DFT results

Crystal & Space group & Functional & Mixing enthalpy with respect to P4/mmm V$_2$CrCo and P4/mmm Nb$_2$CrCo [meV per atom] & Poisson's ratio (Voigt–Reuss–Hill average) & Longitudinal acoustic velocity (polycrystalline average) [km s⁻¹] & Shear sound speed (polycrystalline) [km s⁻¹] & Elastic Debye temperature θ$_D$ [K] \\
\hline
NbVCrCo & I4/mmm, #139 & GGA-PBEsol & 41.31 & 0.365 & 6.053 & 2.787 & 398.2 \\